Calculated properties

r2SCAN, of the electrons alone, at long wavelengths predicts that rhombohedral KNaNb2O6 (R3) has an optical birefringence of 0.079 and a RI of 2.217. In experiments on Na0.5K0.5NbO3 (alloy, Amm2), the refractive index is 2.247 (film, at 670 nm, in the basal plane, 298 K, waveguide refractometry).